DFT results

r²SCAN+rVV10 run on cubic ZrN(100)/trigonal SrMg2Sb2(10-11) junction finished: shortest distance across the interface = 2.18 Å, interfacial dipole energy = -0.55 eV
rVV10 run on monoclinic C28H16S2 (P2_1/c), at a pressure of 1.5 GPa finished: lowest optical phonon frequency at Γ (imaginary shown as negative) = 16.72 cm-1
r²SCAN run on rhombohedral AuPtPd2 (R-3m) finished: nearest-neighbour Pd–Pt distance = 2.78 Å, closest Au–Au contact distance = 2.80 Å
r²SCAN run on TaFeP (Pnma) finished: modulus of rigidity = 158 GPa, Young's modulus of elasticity = 401 GPa, Poisson's ratio σ = 0.27, mass per unit volume = 11.9 g/cm³, B = 285 GPa, AU = 0.11
r²SCAN+rVV10 run on monoclinic ZrRb2Te3 (C2/c) finished: energy above hull (E_hull) = 10 meV atom⁻¹, atomization energy per atom = 3.73 eV atom⁻¹, mass per unit volume = 4.36 g/cm³, formation energy per atom including spin-orbit coupling = -1.203 eV atom⁻¹
r²SCAN run on tetragonal Cu3PdY2Ge4 (P-4m2) finished: E_form = -0.6 eV atom⁻¹
DD-RSH-CAM run on tetragonal AlZn2AgS4 (I-42m), nitrogen dopant on a sulfur site (remark: further charges may be stable) finished: (+/0) CTL above the VBM = 0.90 eV, (+/0) CTL below the CBM = 2.90 eV, (0/-) CTL above the VBM = 1.14 eV, (0/-) CTL below the CBM = 2.66 eV
HSE run on diamond cubic Si, defect pair of carbon in an interstitial position and a substitutional gold atom (remark: Au_Si–C_i(+1) can rearrange into a lower defect; Au_Si–C_i can rearrange into a lower defect) finished: pairing energy (positive if bound) for Au(Si)^{×} + C(i)^{•} -> (Au(Si)-C(i))^{•} = 1.30 eV
PET-MAD-S 1.6 (machine-learned potential) run on rhombohedral Ga3In2P4Sb (R3m), +1.6% equibiaxial strain in (0001), other strain components zero (remark: without LO-TO splitting) finished: maximum zone-center phonon frequency (no LO-TO splitting) = 362 cm-1
r²SCAN + spin-orbit coupling run on BiS2 (C2/m), holes (remark: The undoped crystal's own electrons and holes change the coefficient by 10 μV/K or more up to 10¹⁸ per cm³ at 900 K, and the second set's often at heavier doping and lower temperature too. Those values hang on the gap, and on giving electrons and holes the same relaxation time. r2SCAN usually makes a gap too narrow. HSE06 gives these bands a gap of 1.23 eV) finished: Seebeck coefficient S at T = 300 K and doping concentration 1e+18 cm⁻³ = 524 uV/K, Seebeck coefficient S at T = 300 K and doping concentration 1e+19 cm⁻³ = 331 uV/K, Seebeck coefficient S at T = 300 K and doping concentration 1e+20 cm⁻³ = 171 uV/K, Seebeck coefficient S at T = 300 K and doping concentration 1e+21 cm⁻³ = 53 uV/K
r²SCAN run on orthorhombic Sn4In3Ba2 (Cmce) finished: Vzz at the Ba nucleus = -1.36 ×10²¹ V/m², asymmetry parameter of the electric field gradient at Ba = 0.89, abs(CQ) for Ba = 7.76 MHz, highest nuclear quadrupole resonance frequency of barium = 4.36 MHz
PBEsol+DMFT run on rhombohedral BiFeO3 (R3c), +2% biaxial strain in the (11-20) plane finished: maximum dynamically screened moment of a d shell in the paramagnetic state = 4.696 Bohr magnetons, maximum short-time (τ = 0) d-shell moment = 4.723 Bohr magnetons
r²SCAN+rVV10 run on tetragonal CaSrSb (I4/mmm), 300 K finished: frequency ω at which the normalized cumulative κL of 100 nm grains reaches 50% = 73 cm-1, frequency ω at which the normalized cumulative κL of 100 nm grains reaches 90% = 172 cm-1
r²SCAN run on tetragonal CuRh5Ti4 (P4/mmm) finished: small-sphere absorption in water over the 400–700 nm range = 8.8 μm²/μm³, small-sphere absorption in water over the 700–1350 nm range = 5.2 μm²/μm³
r²SCAN run on tetragonal SnTi4Sb (I4mm) finished: closest Ti–Ti contact distance = 2.77 Å, nearest-neighbour Ti–Sb distance = 2.79 Å, nearest-neighbour Ti–Sn distance = 2.79 Å
r²SCAN run on orthorhombic LiRb2PO4 (Cmc2_1) finished: frequency of the strongest Raman-active phonon = 925 cm-1, strongest Raman peak area as % of total spectral area = 46, Raman efficiency dS/dΩ of the most intense line = 33 ×10⁻⁹ per cm per sr, total Raman efficiency S_tot = 73 ×10⁻⁹ per cm per sr, average high-frequency dielectric constant ε∞ = 2.44